At the HSE06 hybrid DFT level, BeCu2GeTeSe3 (P1) shows a cell volume V of 173.4 Å³ and a number of formula units Z of 1. According to GGA-PBEsol, nickel monosilicide (Pmmn) has a cell volume V (Z = 2) of 45.45 Å³ and a volume per atom of 11.36 Å³. According to PBE+D3(BJ), TlAlAs2 (P4/mmm) has a cell volume V (4 atoms) of 86.01 Å³. According to r2SCAN meta-GGA, CaPt2Zn3 (P6/mmm) has a cell volume V of 104.1 Å³ and a number of atoms in the cell of 6.